GGA-PBEsol run on cubic titanium(IV) sulfide finished: cell volume V (Z = 16) = 888.0 Å³, volume per atom = 18.50 Å³
PET-OMat-S (machine-learned potential) run on Pd3MnPtNi7 [Pmm2] finished: unit cell volume = 151.7 Å³, number of atoms in the cell = 12
r2SCAN+rVV10 run on CrTa2SeS5 [Cm] finished: cell volume (18 atoms) = 351.5 Å³
r²SCAN run on LaYSi [P4/nmm] finished: unit cell volume = 169.9 Å³, number of formula units Z = 2
r²SCAN run on AcHf2N3 [Immm] finished: unit cell volume (Z = 2) = 178.0 Å³, volume per atom = 14.83 Å³
GGA-PBEsol run on Al2SbAs [F-43m] finished: unit cell volume = 1667 Å³, number of atoms in the cell = 64, volume per atom = 26.05 Å³
r2SCAN+U run on La3SmFe4O12 [Pm] finished: cell volume (20 atoms) = 242.0 Å³
r2SCAN+SOC run on Zr3Zn2In [P4/mmm] finished: conventional cell volume = 117.0 Å³, number of formula units Z = 1
MACE-MPA-0 (machine-learned potential) run on FePtNi2 [Pmm2] finished: conventional cell volume (8 atoms) = 100.2 Å³, volume per atom = 12.53 Å³
vdW-DF3-opt2 run on Na2HgSiS4 [I-42m] finished: unit cell volume (Z = 2) = 390.6 Å³
r2SCAN+rVV10 run on Hg2Ga2IBr [Pmc21] finished: conventional cell volume = 362.6 Å³, number of atoms in the cell = 12
GGA-PBEsol run on Pd5CuCd4 [P4/mmm] finished: cell volume V (Z = 1) = 157.3 Å³
HSE run on MgAl2O(BO3)2 [P-31c] finished: unit cell volume (24 atoms) = 279.1 Å³
r²SCAN run on GePb6C6Sn [R3m] finished: volume of the unit cell (hexagonal axes) = 850.4 Å³, number of atoms in the cell = 42
GGA-PBEsol run on SrMnPbBi [I4/mmm] (remark: not the ground state) finished: unit cell volume (Z = 4) = 456.6 Å³
PW91 run on In3GaPAs3 [R3m] finished: volume of the unit cell (hexagonal axes, 24 atoms) = 666.2 Å³